First-principles data

We ran r2SCAN on Nb6Li5O18 [P1, No. 1] and found that its net magnetic moment is 1.00 μB/formula unit.

We ran r2SCAN on IrRu3Bi4O14 [R-3m, No. 166] and found that its total magnetic moment is 0.00 μB/formula unit.

When RuCu3O5 [P-1, No. 2] is calculated with r2SCAN (remark: the magnetic order is undecided), the magnetic moment is 0.00 μB per formula unit.

We ran r2SCAN0 on rutile MgF2 [P42/mnm, No. 136] and found that its net moment per formula unit is 0.00 μB.

We ran PBEsol on Al3CrLa2 [P63/mmc, No. 194] (remark: other calculations of this phase find no net moment) and found that its total spin moment is 2.38 μB per formula unit.

We ran r2SCAN on Lu2Ba3O5S [P4/mmm, No. 123] and found that its total magnetic moment per formula unit is 0.00 μ_B.

We ran r2SCAN on Ca3Ge4 [P63/m, No. 176] and found that its total magnetic moment per formula unit is 0.00 μ_B.

We ran PBEsol on MnS2 [Fd-3m, No. 227] and found that its magnetic moment per formula unit is 2.82 μB.